Simulation summary

We ran MACE-MPA-0 (machine-learned potential) on BaPt<sub>3</sub> intermetallic (R-3m) (-4.5% uniaxial strain along [11-20], other dimensions held) and found that its E<sub>strain</sub> is 37.64 meV/atom and its stress along the uniaxial loading direction (positive for tension) is -11.06 GPa.